Simulation summary

| crystal | symmetry | case | theory | remark | result |
|---|---|---|---|---|---|
| ZnGa2SiAs4 | I-42m | Cr on Zn's site | r2SCAN with HSE06 band edges | - | transition level ε(0/+) measured from the VBM 0.35 eV; transition level ε(0/+) measured down from the CBM 1.33 eV; transition level ε(-/0) measured from the VBM 1.08 eV; transition level ε(-/0) measured down from the CBM 0.60 eV |
| RbYO2 | R-3m | F-for-O substitution | r2SCAN with HSE06 band edges | - | transition level ε(0/+) measured from the VBM 5.12 eV; transition level ε(0/+) measured down from the CBM 0.04 eV |
| monoclinic ZrO2 | P21/c | Ti on Zr's site next to a vacancy of Zr | PBE0 | some electrons of Ti_Zr–v_Zr(-5) may be the host's own; Ti_Zr–v_Zr(-5) may not be converged; Ti_Zr–v_Zr can rearrange into a lower defect | transition level ε(5-/4-) measured from the VBM 5.16 eV |
| quartz-type boron arsenate | P3_121 | interstitial H | r2SCAN with HSE06 band edges | - | transition level ε(-/+) measured from the VBM 3.99 eV; transition level ε(-/+) measured down from the CBM 2.57 eV |
| InGa3As4 | P-43m | interstitial H | r2SCAN+rVV10 with HSE06 band edges | - | transition level ε(-/+) measured from the VBM 0.78 eV; transition level ε(-/+) measured down from the CBM 0.22 eV |
| ZnGa2GeN4 | I-42m | Al-for-Zn substitution | r2SCAN with HSE06 band edges | - | transition level ε(0/+) measured from the VBM 2.96 eV; transition level ε(0/+) measured down from the CBM 0.03 eV |
| LiSi2N3 | Cmc21 | interstitial Si | HSE | - | transition level ε(2+/3+) measured from the VBM 2.19 eV; transition level ε(2+/3+) measured down from the CBM 4.32 eV; transition level ε(+/2+) measured from the VBM 3.04 eV; transition level ε(+/2+) measured down from the CBM 3.47 eV |
| BaTaF7 | Pa-3 | Y-for-Ba substitution, Wyckoff position 4b at (0.5, 0.5, 0.5) | HSE | further charges may be stable | transition level ε(0/+) measured from the VBM 7.31 eV; transition level ε(0/+) measured down from the CBM 0.75 eV |